DFT results

crystal & space group & theory & result \\
\hline
WMn$_2$B$_4$ & No. 71 & r²SCAN & sizes of spin moments (with spin-orbit coupling, Mn) 2.17 μB; net spin moment (with spin-orbit coupling) 4.21 μB per formula unit \\
LuCr$_4$Am$_3$O$_{12}$ & No. 6 & r2SCAN+U & sizes of spin moments (with spin-orbit coupling, Cr) 2.37 μB; sizes of spin moments (with spin-orbit coupling, Am) 5.19 μB \\
Sr3Ce2PuN6 & C2/m & r²SCAN & sizes of spin moments (with spin-orbit coupling, Pu) 3.44 μB; net spin moment (with spin-orbit coupling) 3.83 μB per formula unit \\
EuHI & P4/nmm & r2SCAN+rVV10 & sizes of spin moments (with spin-orbit coupling, Eu) 6.68 μB; net spin moment (with spin-orbit coupling) 6.98 μB per formula unit \\
ULa3K3S8 & R-3m & r2SCAN+rVV10 & sizes of spin moments (with spin-orbit coupling, U) 1.75 μB; net spin moment (with spin-orbit coupling) 1.88 μB per formula unit \\
Ti$_5$TaCo$_4$ & No. 123 & r²SCAN & sizes of spin moments (with spin-orbit coupling, Co) 1.39 μB; net spin moment (with spin-orbit coupling) 3.38 μB per formula unit \\
Cs$_3$YbBr$_6$ & No. 84 & r2SCAN+rVV10 & sizes of spin moments (with spin-orbit coupling, Yb) 0.74 μB \\
Ca$_2$MgPtO$_6$ & No. 14 & r²SCAN & sizes of spin moments (with spin-orbit coupling, Pt) 0.39 μB; sizes of spin moments (with spin-orbit coupling, O) 0.13 μB; net spin moment (with spin-orbit coupling) 1.33 μB per formula unit \\
TaFe$_4$Co & No. 216 & r²SCAN & sizes of spin moments (with spin-orbit coupling, Ta) 0.64 μB; sizes of spin moments (with spin-orbit coupling, Fe) 2.44 μB; sizes of spin moments (with spin-orbit coupling, Co) 1.95 μB; net spin moment (with spin-orbit coupling) 10.26 μB per formula unit \\
BaAu$_2$VSe$_4$ & No. 23 & r2SCAN+rVV10 & sizes of spin moments (with spin-orbit coupling, V) 1.09 μB \\
CsU$_2$(PO$_4$)$_3$ & No. 14 & r2SCAN+U & sizes of spin moments (with spin-orbit coupling, U) 1.58 μB; net spin moment (with spin-orbit coupling) 3.81 μB per formula unit \\
KTl$_2$CrBr$_6$ & No. 148 & r2SCAN+U+rVV10 & sizes of spin moments (with spin-orbit coupling, Cr) 2.89 μB; net spin moment (with spin-orbit coupling) 3.00 μB per formula unit \\